First-principles data

| Crystal | Symmetry | System | Functional | Remark | Result |
|---|---|---|---|---|---|
| ZrGe2O6 | C2/c | Al on Zr's site | DD-RSH-CAM | - | transition level above valence band (+1/0) 2.59 eV; transition level below conduction band (+1/0) 5.61 eV; transition level above valence band (0/-1) 2.93 eV; transition level below conduction band (0/-1) 5.26 eV |
| GeSb2Se4 | No. 166 | V_Sb | r2SCAN+rVV10 with HSE06 band edges | Its formation energy is below zero at every Fermi level, so either the crystal takes up this defect in bulk, or a competing phase that would limit it isn't listed | transition level above valence band (0/-1) 0.00 eV; transition level below conduction band (0/-1) 0.41 eV; transition level above valence band (-1/-2) 0.00 eV; transition level below conduction band (-1/-2) 0.41 eV; transition level above valence band (-2/-3) 0.01 eV; transition level below conduction band (-2/-3) 0.40 eV |
| ScCuBaS3 | No. 63 | Cu_Ba | r2SCAN with HSE06 band edges | - | transition level above valence band (0/-1) 0.03 eV; transition level below conduction band (0/-1) 1.74 eV |
| garnet-type Zn3Ca3Te2O12 | - | F_O | r2SCAN with HSE06 band edges | further charges may be stable | transition level above valence band (+1/-1) 3.33 eV; transition level below conduction band (+1/-1) 0.90 eV |
| high-temperature barium germanate | - | K_Ba | HSE06 hybrid DFT | further charges may be stable | transition level above valence band (+1/-1) 0.84 eV; transition level below conduction band (+1/-1) 4.64 eV |
| monoclinic hafnia | No. 14 | Al_Hf–Sc_Hf | PBE0 | the host may rearrange around Al_Hf–Sc_Hf(0) | transition level above valence band (0/-2) 1.95 eV |
| ordered Cd0.2Zn0.8Se | No. 119 | Zn_i | r2SCAN with HSE06 band edges | further charges may be stable | transition level above valence band (+2/0) 1.77 eV; transition level below conduction band (+2/0) 0.34 eV |
| Zn3SeS2 | No. 9 | N_S, site 4a: 0.39 0.25 0.63 | r2SCAN with HSE06 band edges | - | transition level above valence band (0/-1) 0.10 eV; transition level below conduction band (0/-1) 2.89 eV |
| Hg2PBrCl | No. 12 | S_Cl | HSE06 hybrid DFT | - | transition level above valence band (+3/+1) 0.29 eV; transition level below conduction band (+3/+1) 1.85 eV; transition level above valence band (+1/-1) 0.90 eV; transition level below conduction band (+1/-1) 1.23 eV |
| Ca3AsCl3 | No. 221 | Cl_i | r2SCAN+rVV10 with HSE06 band edges | further charges may be stable | transition level above valence band (0/-1) 0.40 eV; transition level below conduction band (0/-1) 2.33 eV |
| DyNa3Cl6 | No. 14 | Cl_i | DD-RSH-CAM | 4f levels left out | transition level above valence band (+1/-1) 3.05 eV; transition level below conduction band (+1/-1) 5.83 eV |
| 2H-tungsten disulphide | - | Cl_S–V_S | r2SCAN meta-GGA | - | transition level above valence band (+1/0) 0.33 eV; transition level above valence band (0/-1) 0.97 eV |
| Cu2MoS4 | P-42m | interstitial H | r2SCAN+rVV10 with HSE06 band edges | - | transition level above valence band (+1/0) 1.00 eV; transition level below conduction band (+1/0) 0.83 eV |
| olivine-type SnMg2S4 | - | Al_Sn | r2SCAN with HSE06 band edges | - | transition level above valence band (0/-1) 0.76 eV; transition level below conduction band (0/-1) 2.48 eV |
| ordered AlSb0.5As0.5 | No. 122 | As_Al | r2SCAN+rVV10 with HSE06 band edges | - | transition level above valence band (+2/+1) 0.29 eV; transition level below conduction band (+2/+1) 1.54 eV; transition level above valence band (+1/0) 0.74 eV; transition level below conduction band (+1/0) 1.09 eV |
| Al–N–O glass (42.9 at.% Al, 14.3 at.% N and 42.9 at.% O) | - | Ni_Al, mean value for the sites sampled | r2SCAN meta-GGA | the same calculation in HSE06 failed its lab check in oxides; a learned potential made the glass | transition level above valence band (+1/0) 0.27 eV; transition level above valence band (0/-1) 1.34 eV; transition level above valence band (-1/-2) 3.73 eV |
| barium indium niobate (Ba2InNbO6) | No. 225 | In_Ba | r2SCAN with HSE06 band edges | - | transition level above valence band (+1/-1) 2.56 eV; transition level below conduction band (+1/-1) 2.56 eV |
| alpha-quartz SiO2 | P3221 | C on O's site next to Zr on Si's site | PBE0 | C_O–Zr_Si(+3) has rearranged away from the named sites; C_O–Zr_Si(+3) may not be converged; C_O–Zr_Si(+2) may not be converged | transition level above valence band (+3/+2) 1.49 eV |
| CaMg2As2 | P-3m1 | O on As's site | r2SCAN with HSE06 band edges | - | transition level above valence band (+1/0) 1.44 eV; transition level below conduction band (+1/0) 0.47 eV; transition level above valence band (0/-1) 1.90 eV; transition level below conduction band (0/-1) 0.01 eV |
| cubic zinc telluride | - | V_Te | HSE06 hybrid DFT | v_Te can rearrange into a lower defect | transition level above valence band (+2/0) 1.07 eV; transition level below conduction band (+2/0) 1.17 eV |
| amorphous La2Hf2O7 | - | interstitial Cu, mean over sites | HSE06 hybrid DFT | this method failed its lab check; a learned potential made the glass | transition level above valence band (+3/+2) 0.56 eV; transition level below conduction band (+3/+2) 4.77 eV; transition level above valence band (+2/+1) 1.85 eV; transition level below conduction band (+2/+1) 3.48 eV; transition level above valence band (+1/0) 4.66 eV; transition level below conduction band (+1/0) 0.67 eV |
| Hf2MgO5 | No. 63 | Pm_Mg | HSE06 hybrid DFT | 4f levels left out | transition level above valence band (+1/-1) 5.71 eV; transition level below conduction band (+1/-1) 0.74 eV; transition level above valence band (-1/-2) 5.95 eV; transition level below conduction band (-1/-2) 0.50 eV; transition level above valence band (-2/-3) 6.30 eV; transition level below conduction band (-2/-3) 0.15 eV |
| Ca2BiO2(AsO4) | Cmc21 | Li on Ca's site | r2SCAN with HSE06 band edges | further charges may be stable | transition level above valence band (+1/-1) 0.65 eV; transition level below conduction band (+1/-1) 3.88 eV |
| C17H16N2 | No. 2 | V_C, Wyck. 2i, x/a = 0.15, y/b = 0.85, z/c = 0.67 | DD-RSH-CAM | - | transition level above valence band (0/-1) 4.35 eV; transition level below conduction band (0/-1) 0.99 eV |